DFT results

formula & symmetry & case & functional & remark & result \\
\hline
rhombohedral ScY$_3$Ca$_3$S$_8$ & R$\bar{3}$m & - & r2SCAN meta-GGA & - & stiffness matrix element C$_{11}$ 133 GPa; stiffness matrix element C$_{12}$ 35.8 GPa; stiffness matrix element C$_{13}$ 44.2 GPa; stiffness matrix element C$_{33}$ 109 GPa; stiffness matrix element C$_{44}$ 54.2 GPa; stiffness matrix element C$_{14}$ -16.1 GPa \\
Hf2GaBi3 & P-4m2 & at 3 GPa & optB88-vdW & - & DOS near E$_F$ (about ±0.2 eV) 0.464 states/eV per atom \\
Dy2 Ni1 Sn6 & Cmmm, orthorhombic & - & r2SCAN meta-GGA & - & stiffness matrix element C$_{11}$ 140 GPa; stiffness matrix element C$_{12}$ 37.0 GPa; stiffness matrix element C$_{13}$ 60.2 GPa; stiffness matrix element C$_{22}$ 110 GPa; stiffness matrix element C$_{23}$ 36.6 GPa; stiffness matrix element C$_{33}$ 123 GPa \\
trigonal Al$_3$Ru$_6$NbTi$_2$ & P$\bar{3}$m1 & neutral Al$_{Ti}$, supercell of 36 atoms & r2SCAN meta-GGA & - & DOS near E$_F$ (about ±0.4 eV) 0.629 states/eV per atom \\
Na3RuO4 & C2/m & at 600 K & r2SCAN meta-GGA & - & median free path ℓ of the phonons that carry heat 4.8 nm; median heat-carrier speed 3.0 km s⁻¹; median phonon lifetime (heat-carrying modes) 1.5 ps \\
rhombohedral ScYTe$_2$ & R$\bar{3}$m & - & HSE06 hybrid DFT & - & calculated band gap 0.00 eV \\
orthorhombic ZnRb$_2$Cl$_4$ & Pnma & - & r2SCAN and r2SCAN+rVV10 & - & electronic contribution to the dielectric constant 2.55; vibrational part of the static dielectric constant 5.81; real part of the refractive index 1.60; double refraction 0.022; normal-incidence reflectance below the band gap 0.053; clamped-ion polarisability 16.7 Å³ per formula unit \\
rhombohedral Mo$_2$O$_3$ & R$\bar{3}$c & - & r2SCAN+U & - & maximum atomic magnetic moment μ$_{max}$ 1.70 Bohr magnetons; net magnetization 0.00 T; lowest energy among non-FM spin configurations, referenced to FM -203 meV per magnetic atom \\
tetragonal Al$_4$Pt$_3$Sr$_2$Si & P$\bar{4}$m2 & - & r2SCAN meta-GGA & - & hyperbolic bandwidth 0.00 eV; mean interband ε″ (800–2500 nm) 34 \\
hexagonal AuThSi & P$\bar{6}$m2 & Sb at infinite dilution & r2SCAN meta-GGA & it replaces Si; with a chemical potential of -1.19 eV for the replaced atom & enthalpy of dissolution of the solute from its elemental form -1.00 eV \\
Na2AgBi & Cmcm & - & r2SCAN meta-GGA & - & frequency of the lowest Γ-point optical mode (negative values denote imaginary frequencies) 42.31 1/cm \\
TiGeO3 & R-3 & - & r2SCAN with spin–orbit coupling & - & valence-band spin splitting Δ$_v$ 0.00 meV; linear spin-splitting coefficient for holes 0.00 eV Å; spin splitting of the conduction band 0.00 meV; spin-splitting strength α in the conduction band 0.00 eV Å \\
orthorhombic Bi$_2$Cd & Pnnm & - & r2SCAN+rVV10 & - & net spin moment 0.00 μB/atom \\
orthorhombic MgSbF$_5$ & Pnma & (100)-oriented surface & r2SCAN meta-GGA & - & surface energy γ 0.24 J m⁻² \\
tetragonal FeScSi & I4/mmm & - & PBEsol+DMFT & - & largest paramagnetic-state d-shell local moment at long times 0.261 Bohr magnetons; maximum instantaneous local moment of a d shell 1.696 Bohr magnetons; quasiparticle mass enhancement factor m*/m$_b$ 1.347 \\
orthorhombic PtPd$_2$ZnO$_6$ & Cmmm & at T = 600 K & r2SCAN meta-GGA & - & lattice thermal conductivity along the a axis within a single 100 nm grain 4.8 W m⁻¹ K⁻¹; b-axis κ$_{ph}$ within one 100 nm crystallite 4.6 W m⁻¹ K⁻¹; lattice thermal conductivity κ$_L$ of an individual 100 nm crystallite along the c axis 6.5 W m⁻¹ K⁻¹ \\